{"formula": "In3VO7", "sg": "Cmcm", "case": "electrons", "xc": "HSE06 with spin–orbit coupling", "thermoelectric power at 600 K and a carrier density of 1e+18 cm⁻³ [uV/K]": -704, "thermoelectric power at 600 K and a carrier density of 1e+19 cm⁻³ [uV/K]": -506, "thermoelectric power at 600 K and a carrier density of 1e+20 cm⁻³ [uV/K]": -312, "thermoelectric power at 600 K and a carrier density of 1e+21 cm⁻³ [uV/K]": -136}
{"formula": "Na2MnO2", "sg": "C2/c", "xc": "r²SCAN+U", "formation energy relative to the convex hull [meV atom⁻¹]": 0.0, "density ρ [g cm⁻³]": 3.32}
{"formula": "ordered Sn0.25Si0.75", "sg": "R-3m", "case": "at the lattice parameters of GeSi3", "xc": "MACE-MPA-0 (machine-learned potential)", "frequency of the lowest Γ-point optical mode (negative values denote imaginary frequencies) [cm-1]": 37.24}
{"formula": "ordered Hg0.5Zn0.5S", "sg": "Pna2_1", "case": "calculated at 300 K", "xc": "r²SCAN", "median mean free path of heat carriers [nm]": 29, "median vg of heat-carrying phonons [km/s]": 1.6, "median phonon scattering time for heat-carrying modes [ps]": 20}